DFT results

Calculations on BaM (BaFe$_{12}$O$_{19}$) in P6$_{3}$/mmc, hexagonal with PBE0 yield a cell volume of 695.7 Å³ and a number of formula units Z of 2. With HSE06+D3, we obtain for cinnabar mercury(II) telluride a cell volume (Z = 3) of 175.4 Å³. With HSE06, we obtain for As1 P3 Si2 Zn2 in C2, monoclinic a cell volume of 314.3 Å³ and a number of atoms in the cell of 16. Calculations on 2H-gallium monosulfide with LDA yield a cell volume of 165.1 Å³, a number of formula units Z of 4 and a volume per atom of 20.64 Å³.